Formula; Space group; System; Functional; Remark; Result
Mn3Fe2; R-3m, no. 166; -; r2SCAN meta-GGA; -; average energy of a set of vacancies 1.53 eV
amorphous C52Si24H19O5 at 2.405 g/cm³; -; -; r²SCAN with HSE06's shift; "a learned potential made the glass; this method failed a lab check: refractive index"; n at 633 nm 2.824
C10H8Au2Br6N2; C2/c; -; r²SCAN+rVV10; -; "average Bader charge of N -1.26 e; average Bader charge of H 0.11 e; average Bader charge of Au 0.62 e; average Bader charge of C 0.22 e; average Bader charge of Br -0.30 e"
CsH3PO3F; P21/c; -; r²SCAN+rVV10 shifted to the HSE06 gap; -; "n(0) 1.54; electronic part of the relative permittivity (εel) 2.38; n(589 nm) 1.55; long-wavelength refractive-index anisotropy 0.034; refractive-index anisotropy at 589 nm 0.034; Abbe's number 77"
sphalerite zinc telluride; -; phosphorus–nitrogen complex (P_Te–N_Te); HSE06 hybrid DFT; "the host may rearrange around N_Te–P_Te(+2); a lower state of N_Te–P_Te(+1) may be missing"; "metastable trap level Et − Ev (+2/+1) 0.58 eV; metastable trap depth Ec − Et (+2/+1) 1.65 eV"
ZnGaAsS; R3m, no. 160; calculated at 300 K; r2SCAN meta-GGA; -; "cubic force at classical thermal amplitudes (% of harmonic) 17; four-phonon percentage of the total scattering rate of heat-carrying phonons 10; 100 × κC/(κP + κC) 1"
Co; Fm-3m; -; DFT (PBEsol); -; "current-weighted average electron MFP ⟨ℓ⟩ at 300 K 65 nm; net majority-spin polarisation of the electric current 88 %"
LaCu11Ga; C2/m, no. 12; -; r2SCAN meta-GGA; -; average volume per atom 13.6 Å^3/atom
Y3SbO3; C2/m, no. 12; -; r2SCAN meta-GGA; -; calculated bandgap energy 0.70 eV
Fm-3m Cs2PbCl6(110) on F-43m ZnS(110); -; -; r²SCAN+rVV10; -; "interfacial work of separation 0.314 J/m2; shortest interatomic distance across the interface 2.48 Å; interface dipole -0.447 eV"
Ra2CuScO4; P4/mmm, no. 123; -; r2SCAN meta-GGA; -; "average Bader charge of Ra 1.54 e; average Bader charge of Cu 0.40 e; average Bader charge of Sc 2.07 e; average Bader charge of O -1.39 e"
Zr5W; C2/m; -; r²SCAN+SOC; -; DOS near EF (about ±0.2 eV) 1.252 states/eV per atom
Sc3HfCo4; Pmmm, no. 47; biaxially strained by -0.75% in the (001) plane; MACE-MPA-0 (machine-learned potential); -; average volume per atom 15.2 Å^3/atom
SrCa2Pd; Cmcm, no. 63; -; r2SCAN meta-GGA; -; "C_abs/V of a small sphere in water (400–700 nm) 51 μm²/μm³; C_abs/V of a small sphere in water (700–1350 nm) 6.2 μm²/μm³"
LiGdS2; R-3m, no. 166; Gd-155 Mossbauer data; r2SCAN meta-GGA; -; "Gd Mössbauer isomer shift with respect to a source in SmPd3 0.49 mm/s; Gd quadrupole interaction eQV_zz 1.20 mm/s; electric field gradient (EFG) Vzz at gadolinium nuclei 2.73 ×10²¹ V/m²; ηQ(Gd) 0.02"
Co3PdNi2(11-20) surface; P3m1, no. 156; 3.8-Å-thick slab; r²SCAN+rVV10; -; net spin moment 1.34 μ_B/atom